Simulation summary

| Compound | Space group | Theory | Result |
|---|---|---|---|
| tetragonal Sc<sub>4</sub>HfRu intermetallic | P4/mmm | TM | unit cell volume 129.0 Å³; number of formula units Z 1 |
| wolframite-type MgWO<sub>4</sub> | P2/c | r²SCAN+rVV10 | unit cell volume (12 atoms) 129.9 Å³; volume per atom 10.82 Å³ |
| zinc-blende CdS | F-43m | MS2 | unit-cell volume 202.0 Å³; number of atoms in the cell 8 |
| Y2SbSe | C2/m | r²SCAN+SOC | unit cell volume 215.0 Å³; number of atoms in the cell 8 |
| monoclinic AgAl<sub>3</sub> intermetallic | C2/m | CHGNet 0.3.0 (machine-learned potential) | volume of the conventional unit cell (Z = 2) 136.3 Å³; volume per atom 17.03 Å³ |
| monoclinic Co<sub>2</sub>RhPd<sub>12</sub> intermetallic | C2/m | SevenNet-0 (machine-learned potential) | volume of the unit cell 446.9 Å³; number of formula units Z 2 |
| GeSiS4 | I-4 | GGA-PBE | unit cell volume (12 atoms) 292.3 Å³ |
| TmB3O6 | R3 | GGA-PBE | cell volume V (hexagonal axes, Z = 3) 244.2 Å³ |
| Mg3Hf2TiIr3Ga3 | Imm2 | GGA-PBEsol | unit cell volume 374.0 Å³; number of formula units Z 2 |
| tetragonal Cl1 I1 In1 Na1 | P4/mmm | MACE-MPA-0 (machine-learned potential) | unit cell volume (Z = 1) 145.5 Å³ |
| rock-salt NbC | Fm-3m | r²SCAN | unit cell volume 89.98 Å³; number of atoms in the cell 8; volume per atom 11.25 Å³ |
| monoclinic tantalum niobium germanide TaNbGe<sub>4</sub> | C2/m | GGA-PBEsol | unit cell volume (12 atoms) 191.0 Å³ |